| crystal | symmetry | system | functional | remark | result |
|---|---|---|---|---|---|
| orthorhombic ScTaO4 (scandium tantalate) | Pnc2 | - | DFT (r2SCAN) | - | electron density of states mass 1.9 m_e; effective density of conduction states at 300 K 6.4e+19 per cm³; distance to the next conduction band 0.23 eV; hole mass 4.8 m_e; hole density of states mass 5.7 m_e; effective density of valence states at 300 K 3.4e+20 per cm³ |
| tetragonal InNbFe2 | P4/mmm | - | r2SCAN+SOC | - | orbital moments (spins along a, Fe) 0.049 μB |
| tetragonal In5PdLa (001) | P4/mmm | top layer a half layer of Pd, then 2 In | DFT (r2SCAN) | - | surface energy 0.9 J/m2 |
| cubic Al15Fe32V16Si | Im-3m | - | DFT (r2SCAN) | - | density 6.99 g/cm³; energy above competing phases 1 meV/atom; cohesive energy 4.68 eV/atom; states at Fermi level 0.09 per eV per atom |
| orthorhombic IrTiSi2 | Pmc2_1 | - | DFT (PBEsol) | - | lowest optical phonon at the zone centre (negative if imaginary) 83.48 cm⁻¹; electron-phonon coupling constant λ 0.520; electrons' mean free path at 300 K 2.865 nm |
| monoclinic Tl3Ag3Te5Se | Cm | - | DFT (r2SCAN) | - | mean distance from Se to its 6 nearest neighbours 2.923 Å; mean distance from Te to its 6 nearest neighbours 3.048 Å |
| orthorhombic ordered W2Al0.5Ga0.5 | Cmmm | - | SG4 | - | volume 15 Å³/atom |
| tetragonal HgTl2SiSe4 | I-42m | - | r2SCAN+rVV10, without spin-orbit coupling, over all directions | - | electron effective mass 0.51 m_e |
| A15 IrTi3 | - | - | HSE12s | - | density of states within about 0.4 eV of the Fermi level 0.957 states/eV per atom |
| amorphous Al84Ta16 oxide | - | - | r2SCAN+rVV10 | a learned potential made the glass | density 4.439 g/cm³; Young's modulus 158.717 GPa; mean coordination of the cations 4.961; mean bond length 1.856 Å; formation energy -3.188 eV/atom |
| rhombohedral CrAuS2 | R-3m | - | DFT (r2SCAN) | - | magnetic moment 0.0 μB/atom |
| P6_422 TaSi2(0001) on top of I4mm BaSrTi2O6(110) [perovskite (100)] | - | - | r2SCAN+rVV10 | - | shortest distance across 1.75 Å; interface dipole -0.190 eV |
| monoclinic Rh7Mg3P4 | C2/m | - | DFT (r2SCAN) | - | nearest neighbours (Rh–P) 2.24 Å; nearest neighbours (Mg–P) 2.69 Å; nearest neighbours (Mg–Rh) 2.73 Å |
| rhombohedral Sc6PtO12 | R-3 | - | DFT (r2SCAN) | - | magnetisation 0.11 T; spin polarisation at Fermi level -100 % |
| Li3Y3USe8 | R-3m | - | r2SCAN+rVV10 shifted to the HSE06 gap | - | theoretical onset above band gap 0.04 eV; onset of direct absorption at 10 per μm 3.69 eV; direct absorption at 589 nm 0.00 per μm; efficiency of an ideal solar cell 0.5 μm thick by direct absorption 13.7 % |
| cubic MgCo2S4 (magnesium cobalt sulfide) | Fd-3m | - | DFT (r2SCAN) | - | field gradient Vzz (Mg) 0.00 ×10²¹ V/m²; field gradient Vzz (Co) -1.43 ×10²¹ V/m²; field gradient's asymmetry (Co) 0.00; quadrupole coupling size (Co) 14.5 MHz; highest NQR line (Co) 3.11 MHz; field gradient Vzz (S) -2.55 ×10²¹ V/m² |